| formula | symmetry | functional | Neel temperature without 4f moments [K] | mean field temperature without 4f moments [K] | Curie Weiss temperature without 4f moments [K] | magnon bandwidth [meV] | fastest magnon speed [km/s] |
|---|---|---|---|---|---|---|---|
| GaCu<sub>2</sub>PrSr<sub>2</sub>O<sub>7</sub> | Ima2 | r2SCAN | 193 | 349 | -315 | 406 | 130 |